## rhombohedral KPd2Sn (0001) surface in R-3m
the study of adsorption in HSE06 (starting from r2SCAN's structures) results
HSE06-calculated hydrogen adsorption energy ΔE_H: 0.04 eV
adsorption energy E_ads of CO calculated with the HSE06 hybrid functional: -0.919 eV
HSE06 adsorption energy of H relative to that of CO: 0.96 eV